## Y3Ni2Si4 [C2/m]
r2SCAN results
conventional cell volume: 331.0 Å³
number of atoms in the cell: 18
volume per atom: 18.39 Å³

## IrSbZr [No. 216]
PET-OMAD-S (machine-learned potential) results
unit cell volume (Z = 4): 249.5 Å³
volume per atom: 20.79 Å³

## ordered Cd0.5Zn0.5Se [No. 156]
PBE results
unit cell volume: 106.8 Å³
number of atoms in the cell: 4

## Ga2AlAs3 [I-4m2]
revPBE results
unit-cell volume: 296.3 Å³
number of atoms in the cell: 12

## HfMo2Nb [No. 6]
LDA results
volume of the conventional unit cell: 66.54 Å³
number of formula units Z: 1

## FePd3Ni4 [I4/mmm]
PBEsol results
cell volume (Z = 2): 195.2 Å³

## Cd3SeSnTe3 [No. 38]
r2SCAN results
cell volume: 525.8 Å³
number of formula units Z: 2
volume per atom: 32.86 Å³

## BiCu2F8 [No. 23]
r2SCAN+U results
unit-cell volume (22 atoms): 288.2 Å³

## Cd5Se8Sn3 [No. 166]
r2SCAN results
unit-cell volume (hexagonal axes, 48 atoms): 1179 Å³
volume per atom: 24.57 Å³

## AgBaBi [No. 129]
r2SCAN results
unit-cell volume: 199.3 Å³
number of formula units Z: 2

## Bi2CdMg2 [No. 10]
r2SCAN+rVV10 results
unit cell volume (Z = 2): 278.1 Å³

## BrLa3O2RuSbSi [No. 129]
r2SCAN results
unit-cell volume (Z = 2): 394.4 Å³

## CsF6Os [No. 148]
r2SCAN+D3(BJ)-ATM results
cell volume V (hexagonal axes, 24 atoms): 418.4 Å³

## CaLaCoO4 [C2/m]
r2SCAN results
unit-cell volume (28 atoms): 338.8 Å³

## ScPt2Zn [I4/mmm]
r2SCAN+SOC results
unit cell volume: 124.7 Å³
number of formula units Z: 2

## Ga4PtY [No. 2]
r2SCAN results
unit cell volume: 219.2 Å³
number of atoms in the cell: 12